Calculated properties

compound, symmetry, method, result
RbNa2AuO2, Pnnm, r²SCAN, net magnetic moment 0.00 μB/atom
K2TcI6, Fm-3m, r2SCAN+rVV10, largest atomic moment 2.34 μB; magnetisation 0.00 T; lead of parallel spins over the best other order -19 meV per magnetic atom
tetragonal Al4BaPt2Sn, "P4mm, no. 99", r²SCAN, density 7.47 g/cm³; energy above competing phases 115 meV/atom; cohesive energy 4.70 eV/atom; states at Fermi level 0.39 per eV per atom
trigonal Li2N5Ti4, "P-3m1, no. 164", r²SCAN, logarithmic mean energy of the phonons that couple in r2SCAN 26.8 meV; London penetration depth without defects in r2SCAN 66 nm; coherence length without defects in r2SCAN 17 nm; spread of the superconducting gap over the Fermi surface in r2SCAN 23 %; product of λ and the phonons' mean square energy in r2SCAN 1262 meV²; depairing current density without defects 138 MA/cm²
monoclinic AuGeP, "Cc, no. 9", optB86b-vdW, volume 20.0 Å³/atom
WMo4N3, P-6m2, r²SCAN, volume 11.5 Å³/atom
tetragonal H4KPd2Sr, "P4/mmm, no. 123", r²SCAN, density 5.08 g/cm³; energy above competing phases 36 meV/atom; cohesive energy 2.97 eV/atom; states at Fermi level 0.15 per eV per atom
rhombohedral Ga2InN4Sc, "R-3m, no. 166", GGA-PBEsol, hole mass (harmonic mean over directions) 0.703 m_e